Simulation summary

Task: estimate the r²SCAN result for TmPS (space group Pnma) (remark: without LO-TO splitting).
Answer: highest-frequency Γ mode without LO–TO splitting 405 cm-1

Task: estimate the r²SCAN+rVV10 result for LaY5Sb6 (space group #12).
Answer: cell volume per atom 30.4 Å³ per atom

Experimentally, ZnSiP2 (I-42d) has a smallest direct gap of 2.98 eV (chalcopyrite, A transition, pseudodirect material).
Q: What does r²SCAN give for chalcopyrite ZnSiP2 (space group I-42d)?
A: The calculated smallest direct gap is 1.567 eV.

Q: What does r²SCAN give for a (0 1 0) slab of Zr3C2N (space group #71)?
A: The work function φ is 3.08 eV.

Q: What does r²SCAN give for Cu2ZnGe2 (space group P63/mmc)?
A: The net magnetization is 0.00 μB/atom.

Q: What does r²SCAN give for Ag2Al2TeS3 (space group #5)?
A: The maximum directional lattice thermal conductivity at 300 K from the Boltzmann transport equation with r2SCAN is 0.85 W/m-K.

Q: What does HSE give for SnNbGe2 (space group #26)?
A: The lowest zone-centre optic mode frequency (negative when imaginary) is 66.96 cm-1.

Q: What does r²SCAN+rVV10 give for Hf4AlC2 (space group #194)?
A: The enthalpy of formation is -0.77 eV/atom.

Q: What does r²SCAN give for BaMg2AgAu (space group #107)?
A: The occupation n_5p per Ba atom is 6.0, the EF-referenced center of mass of the occupied Ba 5p partial DOS is -13.93 eV, the occupation n_4d per Ag atom is 9.9, the EF-referenced center of mass of the occupied Ag 4d partial DOS is -5.17 eV, the occupation n_5d per Au atom is 9.8 and the EF-referenced center of mass of the occupied Au 5d partial DOS is -4.83 eV.

Q: What does r²SCAN+rVV10 give for C6H16Cl6N4O4Re (space group #2)?
A: The electron effective mass is 9.70 m₀.

Q: What does r²SCAN with HSE06's shift give for amorphous As34Ge29S37 (remark: a learned potential made the glass)?
A: The refractive index at 1550 nm is 2.913.

Q: What does r²SCAN give for CaAl2 (space group #74)?
A: The reflectivity (450 nm) is 63 %, the reflectivity (550 nm) is 62 %, the reflectivity (633 nm) is 57 % and the reflectivity (650 nm) is 57 %.

Task: estimate the r²SCAN result for Tl5Cu14Se10 (space group #12).
Answer: occupation n_6s per Tl atom 1.9, EF-referenced center of mass of the occupied Tl 6s partial DOS -5.47 eV, occupation n_6p per Tl atom 1.0, occupation n_3d per Cu atom 9.8, EF-referenced center of mass of the occupied Cu 3d partial DOS -2.56 eV and occupation n_4p per Se atom 4.8

Task: estimate the r²SCAN+rVV10 result for Ca8As3PI4 (space group #166).
Answer: formation energy relative to the convex hull 1 meV atom⁻¹, cohesive energy Ec 3.92 eV/atom, density ρ 3.74 g/cm^3 and E_form (SOC) -1.643 eV/atom

Q: What does r²SCAN give for Ba2MgAl (space group #63)?
A: The ħω_p is 2.36 eV, the Fermi-surface rms average of vF is 3.49 ×10⁵ m/s, the ρ·λ is 33.3 ×10⁻¹⁶ Ω m², the minimum plasma frequency is 1.42 eV, the Drude plasma energy (maximum over directions) is 2.96 eV and the figure of merit ρλ along the optimal transport axis is 22.9 ×10⁻¹⁶ Ω m².

Q: What does HSE give for AgMg2InSe4 (space group #121)?
A: The optical dielectric constant is 5.36, the refraction index is 2.32, the refractive index anisotropy (Δn) is 0.024, the R (below Eg) is 0.157 and the electronic contribution to the polarizability is 30.3 Å³ per formula unit.